Task: estimate the r2SCAN result for tetragonal CoIrSn4 (P4/mmm, No. 123).
Answer: Co 3d partial density of states at the Fermi level per eV per Co atom 0.77, Ir 5d partial density of states at the Fermi level per eV per Ir atom 0.29, Sn 5s partial density of states at the Fermi level per eV per Sn atom 0.042 and Sn 5p partial density of states at the Fermi level per eV per Sn atom 0.26

Task: estimate the r2SCAN result for monoclinic LaRhGe (P2_1/c, No. 14).
Answer: La 5d partial density of states at the Fermi level per eV per La atom 0.33, La 4f partial density of states at the Fermi level per eV per La atom 0.044, Rh 4d partial density of states at the Fermi level per eV per Rh atom 0.18, Ge 4s partial density of states at the Fermi level per eV per Ge atom 0.018 and Ge 4p partial density of states at the Fermi level per eV per Ge atom 0.16